DFT results

Calculations on cubic Ca3Pd4Sn4 [I-43m, No. 217] with r2SCAN yield a Ca-3d N(E_F) per eV per Ca atom of 0.42, a Pd-4d N(E_F) per eV per Pd atom of 0.32, a Sn-5s N(E_F) per eV per Sn atom of 0.039 and a Sn-5p N(E_F) per eV per Sn atom of 0.63.
Calculations on HfZr2As2 [P4/mbm] with r2SCAN yield a bulk modulus K of 137 GPa.
Calculations on monoclinic Br6Cu2GeK2 [C2/m, No. 12] with r2SCAN+rVV10 yield a ΔE_f of -1.0 eV/atom.
With r2SCAN, we obtain for monoclinic Ba6IrSr [C2/c, No. 15] a ΔE_f of -0.2 eV/atom.
Calculations on orthorhombic MgRhSi3 [Imm2, No. 44] with r2SCAN yield a main component V_zz of the EFG tensor at Mg of 1.62 ×10²¹ V/m², a η_Q(Mg) of 0.41, a Mg NQCC (absolute value) of 7.79 MHz, a Mg NQR frequency ν_NQR (highest line) of 2.27 MHz, a main component V_zz of the EFG tensor at Rh of -8.49 ×10²¹ V/m² and a η_Q(Rh) of 0.69.
With r2SCAN, we obtain for monoclinic Au5Ge2Sb2 [C2/m, No. 12] a DOS at E_F with SOC of 0.41 per eV per atom.
Calculations on Fe2As [P4/nmm] with AM05 yield a μ_spin(Fe) of 1.97 Bohr magnetons. In experiments on it, the ordered moment is 2.05 μB (for Fe, 290 K, Fe II site).
Calculations on Ba2InBi2 [P4/mbm] with r2SCAN+rVV10 yield a smallest bismuth–bismuth separation d_min of 3.04 Å, a minimum indium–bismuth bond distance d_min of 3.45 Å and a minimum barium–bismuth bond distance d_min of 3.52 Å.